Computed values

## hcp Tm (space group P63/mmc)
revPBE results
remark: 4f moments left out
local spin moment on Tm: 0.00 Bohr magnetons
experiment: ordered moment = 7 μB (hexagonal, for Tm, neutron diffraction)